First-principles data

Task: estimate the DFT-r2SCAN result for LaMn10Si2 (space group C2).
Answer: total magnetic moment 0.00 μB/formula unit

Q: What does DFT-r2SCAN give for triclinic Ca2 Mg3 Ni1 O24 Pb2 Sr4 W4 (space group P-1, No. 2) (remark: the magnetic order is undecided)?
A: The net moment per formula unit is 2.0 μB.

Task: estimate the r²SCAN+U result for monoclinic FeTaO4 (iron tantalum oxide) (space group P2/c, No. 13).
Answer: magnetic moment per formula unit 0.00 μB

Task: estimate the optB88-vdW result for trigonal C1 S1 Se1 Ta2 (space group P321, No. 150).
Answer: total magnetic moment 0.00 μB/formula unit

Task: estimate the TPSS result for Heusler Co2MnGa (space group Fm-3m, No. 225).
Answer: net moment 4.09 μB/formula unit

Q: What does DFT-r2SCAN give for tetragonal intermetallic ScZr2In (space group P4/mmm, No. 123)?
A: The magnetic moment is 0.00 μB/formula unit.

Q: What does DFT-r2SCAN give for La4Nb4W5O27 (space group P4/mmm) (remark: the magnetic order is undecided)?
A: The total spin moment is 1.59 μB per formula unit.

Task: estimate the DFT-r2SCAN result for XA-type Fe2CoSi.
Answer: total spin moment 5.25 μB/formula unit